Computed values

According to DFT (r2SCAN), CaYB$_{3}$O$_{7}$ in Cmm2, orthorhombic has a net spin moment of 0.00 μB/atom. According to DFT (r2SCAN), TiMnFeAl in F$\bar{4}$3m, cubic has a net spin moment of 1.02 μB/atom. At the DFT (r2SCAN) level, La2Fe2In in P4/mbm shows a net spin moment of 0.79 μB/atom. According to DFT (r2SCAN), MnCu$_{3}$Au$_{12}$ in P4/mmm, tetragonal has a net spin moment of 0.00 μB/atom. At the DFT (r2SCAN) level, Ge$_{2}$IrO$_{6}$ in Pbcn, orthorhombic shows a net spin moment of 0.00 μB/atom. According to rev-vdW-DF2, ZnAl$_{2}$ in P$\bar{3}$m1, trigonal has a net spin moment of 0.00 μB/atom. According to DFT (r2SCAN), Cu$_{6}$IrO$_{8}$Br in Fm$\bar{3}$m, cubic has a net spin moment of 0.00 μB/atom. At the DFT (r2SCAN) level, Sr$_{3}$Ni$_{2}$ in Cmmm, orthorhombic shows a net spin moment of 0.06 μB/atom. At the r²SCAN+U+rVV10 level, CuMnBr$_{6}$ in P$\bar{1}$, triclinic shows a net spin moment of 0.00 μB/atom. At the DFT (r2SCAN) level, K$_{2}$Ru$_{3}$O$_{8}$ in C2/m, monoclinic shows a net spin moment of 0.00 μB/atom. According to r²SCAN+U, RaGd$_{2}$CoO$_{5}$ in Immm, orthorhombic has a net spin moment of 0.00 μB/atom. According to r²SCAN+U+rVV10, Na$_{3}$Li$_{3}$MnBr$_{8}$ in R$\bar{3}$m, rhombohedral has a net spin moment of 0.00 μB/atom. At the r²SCAN+U level, Sr$_{2}$FeOsO$_{6}$ in Fm$\bar{3}$m, cubic shows a net spin moment of 0.00 μB/atom. At the DFT (r2SCAN) level, FeV3S6 in P6322 shows a net spin moment of 0.00 μB/atom. At the DFT (r2SCAN) level, Sr13Y6F43 in R3 shows a net spin moment of 0.02 μB/atom. At the DFT (r2SCAN) level, ordered Zn$_{2}$Ga$_{0.5}$Al$_{0.5}$AsSe$_{2}$ in P2, monoclinic shows a net spin moment of 0.00 μB/atom. At the DFT (r2SCAN) level, Y$_{4}$AsSe$_{3}$ in I4/mmm, tetragonal shows a net spin moment of 0.00 μB/atom. At the DFT (r2SCAN) level, CoNi2Pt in Cm shows a net spin moment of 0.94 μB/atom. At the vdW-DF-C09 level, Pd$_{2}$Co$_{3}$In$_{3}$ in P$\bar{6}$2m, hexagonal shows a net spin moment of 0.51 μB/atom. According to DFT (r2SCAN), Ca$_{2}$Pd$_{3}$O$_{5}$ in Cccm, orthorhombic has a net spin moment of 0.00 μB/atom. At the DFT-PBEsol level, MnNi$_{3}$ in Pmmn, orthorhombic shows a net spin moment of 1.11 μB/atom. As measured, MnNi3 (Cu3Au type, Pm-3m) has a saturation moment per atom of 1.1 μB (0 K, ordered state). At the DFT (r2SCAN) level, Mn$_{2}$Fe$_{5}$GaN$_{8}$ in I$\bar{4}$m2, tetragonal (remark: the magnetic order is undecided) shows a net spin moment of 0.19 μB/atom. At the HSE06+D3 level, Rb$_{2}$(NO$_{2}$)Br in Pbca, orthorhombic shows a net spin moment of 0.00 μB/atom. At the DFT (r2SCAN) level, Mn$_{3}$Pt$_{7}$ in C2/m, monoclinic (spins ferromagnetic) shows a net spin moment of 1.35 μB/atom. According to DFT (r2SCAN), CoCu5Pd3 in Imm2 (at 5 GPa) has a net spin moment of 0.27 μB/atom. At the DFT (r2SCAN) level, ThCr2Si2-type SrCo$_{2}$Si$_{2}$ shows a net spin moment of 0.00 μB/atom. According to WC, Na2ZnFeF6 in C2/m (1 + 1 superlattice) has a net spin moment of 0.40 μB/atom. At the DFT (r2SCAN) level, ZrSn$_{2}$O$_{6}$ in P$\bar{3}$1m, trigonal shows a net spin moment of 0.00 μB/atom. At the r²SCAN+U level, Ba$_{2}$MnF$_{6}$ in P$\bar{3}$m1, trigonal (remark: the magnetic order is undecided) shows a net spin moment of 0.00 μB/atom. At the WC level, the (010) surface of Mn$_{2}$Fe$_{2}$Co in Fmmm, orthorhombic (7.9 Å film) shows a net spin moment of 1.90 μB/atom. At the DFT-PBEsol level, C$_{8}$H$_{5}$NiS$_{5}$ in P2$_{1}$, monoclinic (at 1.5 GPa) shows a net spin moment of 0.05 μB/atom. At the DFT (r2SCAN) level, Ba$_{2}$Mn$_{2}$S$_{5}$ in C2/m, monoclinic shows a net spin moment of 0.00 μB/atom.